Simulation summary

According to r2SCAN meta-GGA, monoclinic Sr3Cu2Si4 (C2/m) has a ρ × λ (worst axis) of 58.2 ×10⁻¹⁶ Ω m².
At the r2SCAN meta-GGA level, rhombohedral BaPtAuIn (R3m) shows an unscreened Drude plasma frequency ħω_p of 5.02 eV, a minimum unscreened ħω_p over polarizations of 2.60 eV, a lowest plasmon energy of 9.47 eV, a plasmonic FOM (−Re ε/Im ε) at 633 nm of 0.81, a total solar absorptance of an opaque surface of 40 % and a light transmittance τv of a 10 nm layer of 49 %.
According to r2SCAN meta-GGA, Ba5Pt2Au5 (C2/m) has a nearest-neighbour Pt–Au distance of 2.76 angstrom, a shortest Au–Au bond length of 2.88 angstrom, a nearest-neighbour Ba–Au distance of 3.23 angstrom and a nearest-neighbour Ba–Pt distance of 3.30 angstrom.
At the r2SCAN meta-GGA level, cubic ordered ZnSe0.75S0.25 (P-43m) (at 300 K) shows a median MFP of heat-carrying phonons of 260 nm, a thermal-conductivity-weighted median phonon group velocity of 2.5 km/s and a median lifetime of heat-carrying phonons of 93 ps.